Simulation summary

crystal; symmetry; case; method; remark; electron effective mass [electron masses]; experiment
HfGeO₄; Cm, no. 8; -; DFT-r2SCAN; doubtful: two programs disagree under PBEsol; 0.52; -
C₄H₁₂AlN; P2₁/c, no. 14; -; r2SCAN+rVV10; -; 2.40; -
Rb2CdF4; I4/mmm; -; DFT-PBEsol; -; 0.51; -
Pb₃GeS₄; R3̄m, no. 166; -; DFT-r2SCAN; doubtful; 0.15; -
OsLuH₅; Cmcm, no. 63; -; DFT-r2SCAN; -; 0.68; -
Bi₂InTl₃Ba₄As₂; Cm, no. 8; -; DFT-PBEsol; doubtful; 0.41; -
RaBPO₅; P3₂21, no. 154; -; DFT-r2SCAN; -; 0.44; -
ThCe₂S₅; Pnma, no. 62; -; DFT-r2SCAN; -; 1.60; -
Si₂Ge₂N₄SO; Cm, no. 8; 2 + 2 superlattice; DFT-r2SCAN; -; 0.41; -
ordered FrBr₀.₅Cl₃.₅; I4/mmm, no. 139; -; r2SCAN+rVV10; -; 0.94; -
ordered Rb₀.₅K₀.₅HgBr₃; R3, no. 146; -; r2SCAN+rVV10; -; 0.35; -
SrHOCl; P6₃mc, no. 186; +0.75% biaxial strain in the (11-20) plane; MS-PBEl; -; 0.44; -
chalcopyrite MgSiN2; I-42d; -; DFT-r2SCAN; -; 0.43; -
27R-SiC; -; -; DFT-r2SCAN; -; 0.44; SiC (α, P63mc): electron mass = 0.6 m_e (averaged effective mass)
Bi₂TlLi₄K; P4/mmm, no. 123; -; DFT-r2SCAN; -; 0.12; -
C₁₂H₅N₅O₂S₆; P1̄, no. 2; -; r2SCAN+rVV10; -; 6.20; -